Calculated properties

Q: What does r2SCAN give for Bi4NaNi4Sc5Te2 [P3m1, no. 156]?
A: The elastic shear modulus is 40 GPa and the E is 99 GPa.

Task: estimate the r2SCAN result for Y<sub>3</sub>Rh<sub>2</sub>Sn intermetallic [No. 123].
Answer: elastic shear modulus 31.2 GPa, E 83.9 GPa, Poisson ratio 0.34, crystal density 7.38 g/cc, bulk modulus of elasticity 89.7 GPa and universal anisotropy index (5G_V/G<sub>R</sub> + K<sub>V</sub>/K<sub>R</sub> − 6) 0.09

Task: estimate the r²SCAN+U+rVV10 result for FeVCl6 [C2/c].
Answer: elastic shear modulus 11.1 GPa, E 28.0 GPa, Poisson ratio 0.26, crystal density 2.87 g/cc, bulk modulus of elasticity 17.3 GPa and universal anisotropy index (5G_V/G<sub>R</sub> + K<sub>V</sub>/K<sub>R</sub> − 6) 2.2

Task: estimate the r2SCAN result for the lanthanum gold germanide LaAuGe [No. 194].
Answer: elastic shear modulus 43.3 GPa, E 112 GPa, Poisson ratio 0.29, crystal density 9.41 g/cc, bulk modulus of elasticity 84.6 GPa and universal anisotropy index (5G_V/G<sub>R</sub> + K<sub>V</sub>/K<sub>R</sub> − 6) 0.27

Q: What does r2SCAN give for YAsS [I4/mmm]?
A: The elastic shear modulus is 60.5 GPa, the E is 149 GPa, the Poisson ratio is 0.23, the crystal density is 5.22 g/cc, the bulk modulus of elasticity is 92.0 GPa and the universal anisotropy index (5G_V/G<sub>R</sub> + K<sub>V</sub>/K<sub>R</sub> − 6) is 0.39.

Q: What does r2SCAN give for Ti<sub>2</sub>AsN [No. 160]?
A: The elastic shear modulus is 128 GPa, the E is 314 GPa, the Poisson ratio is 0.23, the crystal density is 5.98 g/cc, the bulk modulus of elasticity is 191 GPa and the universal anisotropy index (5G_V/G<sub>R</sub> + K<sub>V</sub>/K<sub>R</sub> − 6) is 0.09.

Q: What does r²SCAN+U give for the lithium tungsten oxide LiWO<sub>2</sub> [No. 15]?
A: The elastic shear modulus is 40 GPa and the E is 106 GPa.

Q: What does r2SCAN give for SmRhIn<sub>2</sub> intermetallic [No. 63]?
A: The elastic shear modulus is 29.9 GPa, the E is 81.1 GPa, the Poisson ratio is 0.36, the crystal density is 9.07 g/cc, the bulk modulus of elasticity is 92.9 GPa and the universal anisotropy index (5G_V/G<sub>R</sub> + K<sub>V</sub>/K<sub>R</sub> − 6) is 2.4.

Task: estimate the r2SCAN result for Zr3NbRu4 [Pmmm].
Answer: elastic shear modulus 79.8 GPa, E 212 GPa, Poisson ratio 0.33, crystal density 9.48 g/cc, bulk modulus of elasticity 205 GPa and universal anisotropy index (5G_V/G<sub>R</sub> + K<sub>V</sub>/K<sub>R</sub> − 6) 0.15

Q: What does r²SCAN+U give for SrLaFeSnO<sub>6</sub> [No. 7]?
A: The elastic shear modulus is 80.7 GPa, the E is 209 GPa, the Poisson ratio is 0.29, the crystal density is 6.45 g/cc, the bulk modulus of elasticity is 167 GPa and the universal anisotropy index (5G_V/G<sub>R</sub> + K<sub>V</sub>/K<sub>R</sub> − 6) is 0.08.

Q: What does r2SCAN give for the hafnium titanium aluminum carbide HfTi<sub>2</sub>AlC [No. 123]?
A: The elastic shear modulus is 94.6 GPa, the E is 237 GPa, the Poisson ratio is 0.25, the crystal density is 6.70 g/cc, the bulk modulus of elasticity is 159 GPa and the universal anisotropy index (5G_V/G<sub>R</sub> + K<sub>V</sub>/K<sub>R</sub> − 6) is 0.22.

Task: estimate the r2SCAN result for TaNi6Zn [P4/mmm].
Answer: elastic shear modulus 98.4 GPa, E 257 GPa, Poisson ratio 0.30, crystal density 10.8 g/cc, bulk modulus of elasticity 218 GPa and universal anisotropy index (5G_V/G<sub>R</sub> + K<sub>V</sub>/K<sub>R</sub> − 6) 0.96

Task: estimate the r2SCAN result for YMg2Cr3S8 [R-3m].
Answer: elastic shear modulus 31.2 GPa, E 82.6 GPa, Poisson ratio 0.32, crystal density 3.23 g/cc, bulk modulus of elasticity 77.7 GPa and universal anisotropy index (5G_V/G<sub>R</sub> + K<sub>V</sub>/K<sub>R</sub> − 6) 0.72

Q: What does r2SCAN give for NaScP2O7 [P21/c]?
A: The elastic shear modulus is 34.6 GPa, the E is 87.5 GPa, the Poisson ratio is 0.26, the crystal density is 2.84 g/cc, the bulk modulus of elasticity is 60.1 GPa and the universal anisotropy index (5G_V/G<sub>R</sub> + K<sub>V</sub>/K<sub>R</sub> − 6) is 0.64.

Task: estimate the r2SCAN result for Sr2InReO6 [P21/c].
Answer: elastic shear modulus 68 GPa and E 179 GPa

Task: estimate the r2SCAN result for the strontium bismuth telluride Sr<sub>2</sub>Bi<sub>2</sub>Te<sub>5</sub> [No. 164].
Answer: elastic shear modulus 16 GPa and E 38 GPa

Q: What does r²SCAN+rVV10 give for C2H4B7N7 [Pm]?
A: The elastic shear modulus is 75 GPa and the E is 184 GPa.

Q: What does r2SCAN give for Cs3VO(CO3)(O2)2 [Cm]?
A: The elastic shear modulus is 9.1 GPa, the E is 24.5 GPa, the Poisson ratio is 0.34, the crystal density is 3.97 g/cc, the bulk modulus of elasticity is 25.4 GPa and the universal anisotropy index (5G_V/G<sub>R</sub> + K<sub>V</sub>/K<sub>R</sub> − 6) is 0.55.

Task: estimate the r²SCAN+rVV10 result for LiNO3 [R-3c].
Answer: elastic shear modulus 35 GPa and E 85 GPa

Q: What does r2SCAN give for the magnesium chromium hafnium sulfide MgCr<sub>2</sub>HfS<sub>6</sub> [No. 146]?
A: The elastic shear modulus is 45.9 GPa, the E is 118 GPa, the Poisson ratio is 0.28, the crystal density is 4.39 g/cc, the bulk modulus of elasticity is 90.7 GPa and the universal anisotropy index (5G_V/G<sub>R</sub> + K<sub>V</sub>/K<sub>R</sub> − 6) is 0.20.

Q: What does r2SCAN give for Zr4InC2Te [P-6m2]?
A: The elastic shear modulus is 91.3 GPa, the E is 222 GPa, the Poisson ratio is 0.22, the crystal density is 7.15 g/cc, the bulk modulus of elasticity is 131 GPa and the universal anisotropy index (5G_V/G<sub>R</sub> + K<sub>V</sub>/K<sub>R</sub> − 6) is 0.00.

Task: estimate the r²SCAN+rVV10 result for the hafnium bismuth telluride Hf<sub>4</sub>Bi<sub>3</sub>Te [No. 59].
Answer: elastic shear modulus 30 GPa and E 76 GPa

Task: estimate the r²SCAN+rVV10 result for B1 TbTe.
Answer: elastic shear modulus 26.4 GPa, E 70.5 GPa, Poisson ratio 0.34, crystal density 8.24 g/cc, bulk modulus of elasticity 71.7 GPa and universal anisotropy index (5G_V/G<sub>R</sub> + K<sub>V</sub>/K<sub>R</sub> − 6) 9.5

Task: estimate the r2SCAN result for Y<sub>3</sub>Mg<sub>3</sub>Rh<sub>2</sub>Zn intermetallic [No. 189].
Answer: elastic shear modulus 27.3 GPa, E 73.1 GPa, Poisson ratio 0.34, crystal density 5.34 g/cc, bulk modulus of elasticity 75.4 GPa and universal anisotropy index (5G_V/G<sub>R</sub> + K<sub>V</sub>/K<sub>R</sub> − 6) 0.44